DFT results

crystal & symmetry & method & result \\
\hline
MoCaSr$_2$O$_6$ & C2/m & DFT-r2SCAN & electron density of states mass 1.5 m_e; effective density of conduction states at 300 K 4.5e+19 per cm³; distance to the next conduction band 0.60 eV; hole mass 3.7 m_e; hole density of states mass 5.0 m_e; effective density of valence states at 300 K 2.8e+20 per cm³ \\
Zn$_2$CsHP$_2$O$_8$ & Cmce & DFT-r2SCAN & electron density of states mass 0.52 m_e; effective density of conduction states at 300 K 9.4e+18 per cm³; distance to the next conduction band 2.07 eV; hole mass 7.2 m_e; hole density of states mass 6.6 m_e; effective density of valence states at 300 K 4.3e+20 per cm³ \\
AgCd2TeO6 & P1 & DFT-r2SCAN & electron density of states mass 9.2 m_e; effective density of conduction states at 300 K 7e+20 per cm³; distance to the next conduction band of its spin 1.14 eV; hole mass 4.2 m_e; hole density of states mass 8.0 m_e; effective density of valence states at 300 K 5.6e+20 per cm³ \\
PuSrTl$_2$Cl$_8$ & P2/m & r²SCAN+rVV10 & electron density of states mass 10 m_e; effective density of conduction states at 300 K 8.3e+20 per cm³; distance to the next conduction band of its spin 0.00 eV; hole mass 1.1 m_e; hole density of states mass 1.1 m_e; effective density of valence states at 300 K 2.9e+19 per cm³ \\
In$_3$Na$_3$GeO$_8$ & R$\bar{3}$m & DFT-r2SCAN & electron density of states mass 0.33 m_e; effective density of conduction states at 300 K 4.8e+18 per cm³; distance to the next conduction band 3.44 eV; hole mass 3.2 m_e; hole density of states mass 7.6 m_e; effective density of valence states at 300 K 5.2e+20 per cm³ \\
CsRb2Cd2Cl7 & I4/mmm & r²SCAN+rVV10 & electron density of states mass 0.53 m_e; effective density of conduction states at 300 K 9.7e+18 per cm³; distance to the next conduction band 1.12 eV; hole mass 1.9 m_e; hole density of states mass 8.9 m_e; effective density of valence states at 300 K 6.6e+20 per cm³ \\
Li$_2$NaAsF$_6$ & R3 & DFT-r2SCAN & electron density of states mass 3.9 m_e; effective density of conduction states at 300 K 1.9e+20 per cm³; distance to the next conduction band 0.55 eV; hole mass 9.1 m_e; hole density of states mass 17 m_e; effective density of valence states at 300 K 1.7e+21 per cm³ \\
Cr$_4$GaNaS$_8$ & F$\bar{4}$3m & DFT-r2SCAN & electron density of states mass 0.47 m_e; effective density of conduction states at 300 K 8.1e+18 per cm³; distance to the next conduction band of its spin 0.34 eV; hole mass 4.5 m_e; hole density of states mass 10 m_e; effective density of valence states at 300 K 7.9e+20 per cm³ \\
Li$_6$NI$_2$F & Pmmn & DFT-r2SCAN & electron density of states mass 0.39 m_e; effective density of conduction states at 300 K 6.1e+18 per cm³; distance to the next conduction band 0.75 eV; hole mass 4.3 m_e; hole density of states mass 8.0 m_e; effective density of valence states at 300 K 5.7e+20 per cm³ \\
CsRb2AgF4 & Cmcm & DFT-r2SCAN & electron density of states mass 0.61 m_e; effective density of conduction states at 300 K 1.2e+19 per cm³; distance to the next conduction band 0.33 eV; hole mass 4.8 m_e; hole density of states mass 14 m_e; effective density of valence states at 300 K 1.3e+21 per cm³ \\
C$_5$H$_8$N$_{10}$ & P2$_1$ & r²SCAN+rVV10 & electron density of states mass 12 m_e; effective density of conduction states at 300 K 1e+21 per cm³; distance to the next conduction band 0.00 eV; hole mass 46 m_e; hole density of states mass 20 m_e; effective density of valence states at 300 K 2.3e+21 per cm³ \\
CsY(SeO3)2 & Pa-3 & DFT-r2SCAN & electron density of states mass 2.1 m_e; effective density of conduction states at 300 K 7.9e+19 per cm³; distance to the next conduction band 0.00 eV; hole mass 1.6 m_e; hole density of states mass 1.5 m_e; effective density of valence states at 300 K 4.6e+19 per cm³ \\